DFT results

formula; space group; theory; average Bader charge of Y [e]; average Bader charge of Pt [e]; average Bader charge of In [e]
InPt2Y2; P4/mbm; r²SCAN; 1.75; -1.65; -0.21